Simulation summary

According to HSE06, Sr<sub>6</sub>CdZr(BO<sub>3</sub>)<sub>6</sub> in R-3, rhombohedral (temperature: 300) has a lattice thermal conductivity along the c axis at 300 K (BTE, HSE06) of 1.19 W m-1 K-1. At the HSE06 level, CuHg2BSe4 in I-4 (temperature: 300) shows a lattice thermal conductivity along the c axis at 300 K (BTE, HSE06) of 0.83 W m-1 K-1.